First-principles data

We ran r²SCAN+rVV10 on NaTi3VO3 (sodium titanium vanadium oxide) (space group R3m) and found that its volume is 11.6 Å³/atom. When an Y–S defect pair (YAl–SN) in wurtzite aluminium nitride (space group P63mc) is calculated with PBE0, the binding energy (positive if they attract) (S_N(+1) + Y_Al(0) → S_N–Y_Al(+1)) is -0.31 eV and the binding energy (positive if they attract) (S_N(0) + Y_Al(0) → S_N–Y_Al(0)) is -0.08 eV. When CrPtPd6 intermetallic (space group P4/mmm) is calculated with LDA, the magnetic moment is 0.27 μB/atom. When TiMnAu4 intermetallic (space group Cmmm) is calculated with LDA (VWN), the magnetic moment is 0.74 μB/atom.